Computed values

hafnium platinum phosphide Hf2PtP2 [P63/mmc]; r²SCAN; E_form: -1.19 eV per atom